Computed values

Calculations on Mg2Au2Ga (P4/mbm) with DFT-r2SCAN yield a density of states at the Fermi energy including spin-orbit interaction of 0.28 per eV per atom.
Calculations on RhPt3Sb4 (P2/m) with DFT-r2SCAN yield a density of states at the Fermi energy including spin-orbit interaction of 0.41 per eV per atom.